{"compound": "CaMgCdF6", "space_group": "P42nm", "method": "r²SCAN shifted to the HSE06 gap", "E_onset (direct absorption, α = 1/μm) [eV]": 7.68, "computed E_onset − Eg [eV]": 0.55, "E_onset (direct absorption, α = 10/μm) [eV]": 8.16, "direct-transition absorption coefficient α(589 nm) [per μm]": 0.00, "η_max of an ideal 0.5 μm thick solar cell (direct transitions only) [%]": 0.0}
{"compound": "trigonal RaRe₂O₈", "space_group": "P3̄m1", "method": "r²SCAN+rVV10 shifted to the HSE06 gap", "E_onset (direct absorption, α = 1/μm) [eV]": 5.54, "computed E_onset − Eg [eV]": 0.03, "E_onset (direct absorption, α = 10/μm) [eV]": 5.67, "direct-transition absorption coefficient α(589 nm) [per μm]": 0.00, "η_max of an ideal 0.5 μm thick solar cell (direct transitions only) [%]": 0.0}
{"compound": "rhombohedral LuGa(BO₃)₂", "space_group": "R3̄", "method": "r²SCAN shifted to the HSE06 gap", "E_onset (direct absorption, α = 1/μm) [eV]": 7.10, "computed E_onset − Eg [eV]": 0.22, "E_onset (direct absorption, α = 10/μm) [eV]": 7.68, "direct-transition absorption coefficient α(589 nm) [per μm]": 0.00, "η_max of an ideal 0.5 μm thick solar cell (direct transitions only) [%]": 0.0}
{"compound": "Ca6N3Br2Cl", "space_group": "P-3m1", "method": "r²SCAN shifted to the HSE06 gap", "E_onset (direct absorption, α = 1/μm) [eV]": 3.56, "computed E_onset − Eg [eV]": 0.02, "E_onset (direct absorption, α = 10/μm) [eV]": 4.00, "direct-transition absorption coefficient α(589 nm) [per μm]": 0.00, "η_max of an ideal 0.5 μm thick solar cell (direct transitions only) [%]": 1.0}
{"compound": "PrOI", "space_group": "P4/nmm", "method": "r²SCAN+rVV10 shifted to the HSE06 gap", "remark": "4f levels left out", "E_onset (direct absorption, α = 1/μm) [eV]": 5.20, "computed E_onset − Eg [eV]": 0.52, "E_onset (direct absorption, α = 10/μm) [eV]": 5.27, "direct-transition absorption coefficient α(589 nm) [per μm]": 0.00, "η_max of an ideal 0.5 μm thick solar cell (direct transitions only) [%]": 0.0}
{"compound": "monoclinic Sr₂TmTaO₆", "space_group": "P2₁/c", "method": "r²SCAN shifted to the HSE06 gap", "remark": "4f levels left out", "E_onset (direct absorption, α = 1/μm) [eV]": 5.68, "computed E_onset − Eg [eV]": 0.16, "E_onset (direct absorption, α = 10/μm) [eV]": 5.89, "direct-transition absorption coefficient α(589 nm) [per μm]": 0.00, "η_max of an ideal 0.5 μm thick solar cell (direct transitions only) [%]": 0.0}
{"compound": "C7H3OClF2", "space_group": "P-1", "method": "r²SCAN+rVV10 shifted to the HSE06 gap", "E_onset (direct absorption, α = 1/μm) [eV]": 3.87, "computed E_onset − Eg [eV]": 0.04, "E_onset (direct absorption, α = 10/μm) [eV]": 4.32, "direct-transition absorption coefficient α(589 nm) [per μm]": 0.00, "η_max of an ideal 0.5 μm thick solar cell (direct transitions only) [%]": 0.1}
{"compound": "monoclinic C₄H₁₄N₁₂O₂", "space_group": "P2₁/c", "method": "r²SCAN+rVV10 shifted to the HSE06 gap", "E_onset (direct absorption, α = 1/μm) [eV]": 3.92, "computed E_onset − Eg [eV]": 0.10, "E_onset (direct absorption, α = 10/μm) [eV]": 3.92, "direct-transition absorption coefficient α(589 nm) [per μm]": 0.00, "η_max of an ideal 0.5 μm thick solar cell (direct transitions only) [%]": 0.1}